DFT results

bcc SeF6 (space group Im-3m) / r2SCAN+rVV10 / net spin moment 0.00 μ_B/atom